First-principles data

Calculations on ordered Nb3Ga0.5Al0.5 (Pm-3) with r²SCAN yield a volume of 17.3 Å³ per atom. Calculations on RuPt2 (P-3m1) with optB88-vdW yield a volume of 15.1 Å³ per atom. With AM05, we obtain for Ge5Si2C (Cmm2) a volume of 19.0 Å³ per atom. With r²SCAN, we obtain for CrMo3Ru2 (R-3m) a volume of 14.6 Å³ per atom.